{"formula": "Ba2LaTaO6", "sg": "R-3", "xc": "vdW-DF2", "V/N [Å³ per atom]": 17.3}
{"formula": "Rb4CeU3Te8 (rubidium cerium uranium telluride)", "sg": "#166", "xc": "r2SCAN+rVV10", "effective hole mass parallel to the ab plane [m₀]": 0.63}
{"formula": "La-Ga-Al compound LaGaAl3", "sg": "#107", "xc": "hybrid DFT (HSE06)", "V/N [Å³ per atom]": 20.7}
{"formula": "La2Pd4ZnGe3", "sg": "P-4m2", "xc": "DFT (r2SCAN)", "5d orbital population per La atom (occupied states)": 2.1, "DOS-weighted average of E − EF over occupied La 5d states [eV]": -2.44, "4f orbital population per La atom (occupied states)": 0.2, "DOS-weighted average of E − EF over occupied La 4f states [eV]": -1.95, "4d orbital population per Pd atom (occupied states)": 9.3, "DOS-weighted average of E − EF over occupied Pd 4d states [eV]": -3.53}
{"formula": "Si(110)/TiSi(010) heterointerface with Sb atoms occupying Si sites", "case": "1.59 x 10^14 cm^-2", "xc": "DFT (r2SCAN)", "remark": "an idealized interface; this method failed its lab check", "ΔΦBn (doped − undoped) [eV]": -0.01}
{"formula": "SrGeOsO6", "sg": "#5", "xc": "DFT (r2SCAN)", "energy separation to the next valence band of the same spin [eV]": 0.00}
{"formula": "Ba2GaGeN", "sg": "P21/m", "xc": "r2SCAN+rVV10", "F_vib including zero-point energy at 50 K [meV/atom]": 30, "F_vib including zero-point energy at 100 K [meV/atom]": 24, "F_vib including zero-point energy at 200 K [meV/atom]": 1, "F_vib including zero-point energy at 298 K [meV/atom]": -33, "F_vib including zero-point energy at 600 K [meV/atom]": -179, "F_vib including zero-point energy at 1000 K [meV/atom]": -433}
{"formula": "C10H4CuN5O2", "sg": "#2", "xc": "r2SCAN+rVV10", "principal EFG component Vzz at the Cu site [×10²¹ V/m²]": 1.66, "EFG asymmetry parameter η at the Cu site": 0.22, "magnitude of CQ(Cu) [MHz]": 8.84, "frequency of the uppermost Cu NQR line [MHz]": 4.45}
{"formula": "HfZrO4 (hafnium zirconate)", "sg": "#7", "case": "defect pair of Mg substituting for Hf and Ga substituting for Hf, chemically ordered alloy", "xc": "hybrid DFT (HSE06)", "remark": "some electrons of Ga_Hf–Mg_Hf(-5) may be the host's own; Ga_Hf–Mg_Hf(-5) may not be converged; the host may rearrange around Ga_Hf–Mg_Hf(-5); shallow levels aren't counted", "lowest stable net charge [e]": -5}
{"formula": "CoCu2LaBa2O7", "sg": "#47", "xc": "r2SCAN+U", "3d orbital population per Cu atom (occupied states)": 9.2, "VBM-referenced center of mass of the occupied Cu 3d partial DOS [eV]": -3.71, "3d orbital population per Co atom (occupied states)": 7.1, "VBM-referenced center of mass of the occupied Co 3d partial DOS [eV]": -3.57, "2p orbital population per O atom (occupied states)": 5.1, "VBM-referenced center of mass of the occupied O 2p partial DOS [eV]": -2.27}
{"formula": "Ta-Ni-Zn compound Ta2NiZn3", "sg": "#194", "xc": "DFT (r2SCAN)", "ratio of absorption cross-section to particle volume for a small sphere suspended in water at wavelengths of 400 to 700 nm [μm²/μm³]": 16, "ratio of absorption cross-section to particle volume for a small sphere suspended in water at wavelengths of 700 to 1350 nm [μm²/μm³]": 4.8}
{"formula": "TiSnGe2Te2", "sg": "#99", "case": "[001] axis strained uniaxially by +2.4%", "xc": "DFT (LDA)", "lowest q = 0 optical phonon frequency ν_opt (minus sign if imaginary) [1/cm]": 29.98}